DFT results

Y$_6$Ge$_2$SbS$_3$ (space group C2/m) / r2SCAN meta-GGA / ⟨V$_{Bader}$⟩(Y): 16.0 Å3 / ⟨V$_{Bader}$⟩(Ge): 34.1 Å3 / ⟨V$_{Bader}$⟩(Sb): 38.2 Å3 / ⟨V$_{Bader}$⟩(S): 29.8 Å3
Ag2Ga4Al (space group R-3m) / r2SCAN meta-GGA / ⟨V$_{Bader}$⟩(Ag): 18.4 Å3 / ⟨V$_{Bader}$⟩(Ga): 17.8 Å3 / ⟨V$_{Bader}$⟩(Al): 12.8 Å3
InNbS$_2$ (space group P-6m2) / r2SCAN meta-GGA / ⟨V$_{Bader}$⟩(In): 24.3 Å3 / ⟨V$_{Bader}$⟩(Nb): 13.2 Å3 / ⟨V$_{Bader}$⟩(S): 21.6 Å3
FeNi$_2$P (space group Pnma) / r2SCAN meta-GGA / ⟨V$_{Bader}$⟩(Fe): 10.8 Å3 / ⟨V$_{Bader}$⟩(Ni): 10.8 Å3 / ⟨V$_{Bader}$⟩(P): 12.8 Å3
SrLaPt$_2$P$_2$ (space group P6$_3$/mmc) / r2SCAN meta-GGA / ⟨V$_{Bader}$⟩(Sr): 18.1 Å3 / ⟨V$_{Bader}$⟩(La): 20.2 Å3 / ⟨V$_{Bader}$⟩(Pt): 24.7 Å3 / ⟨V$_{Bader}$⟩(P): 21.0 Å3
Ti$_6$OS$_2$ (space group C2/m) / r2SCAN meta-GGA / ⟨V$_{Bader}$⟩(Ti): 12.4 Å3 / ⟨V$_{Bader}$⟩(O): 10.2 Å3 / ⟨V$_{Bader}$⟩(S): 18.7 Å3
Rh$_3$InGa$_2$ (space group P4/mmm) / r2SCAN meta-GGA / ⟨V$_{Bader}$⟩(Rh): 16.8 Å3 / ⟨V$_{Bader}$⟩(In): 15.2 Å3 / ⟨V$_{Bader}$⟩(Ga): 10.8 Å3
Mg$_2$PdGa (space group P6$_3$/mmc) / r2SCAN meta-GGA / ⟨V$_{Bader}$⟩(Mg): 7.0 Å3 / ⟨V$_{Bader}$⟩(Pd): 35.5 Å3 / ⟨V$_{Bader}$⟩(Ga): 22.2 Å3